First-principles data

Calculations on MgBrCl (C2/m) with r2SCAN+rVV10 yield a conduction-band effective mass along c of 0.32 mₑ, a me*[010] of 0.32 mₑ and a me* (⊥ bc) of 0.39 mₑ.
Calculations on Li2PbSiSeS3 (Cm) with DFT (r2SCAN) yield an electron effective mass along a direction 20° from the reciprocal axis c* of 0.32 mₑ, a me*[010] of 0.48 mₑ and an effective mass of electrons at an angle of 20° to the crystallographic a axis of 1.1 mₑ.
Calculations on GaAgSiO4 (I-4) with DFT (r2SCAN) yield an ab-plane effective electron mass of 0.40 mₑ and a conduction-band effective mass along c of 0.42 mₑ.
With r2SCAN+rVV10, we obtain for C14H10Cl3NO4 (C2) an effective mass mn* for electrons 6° away from the c axis of 12 mₑ.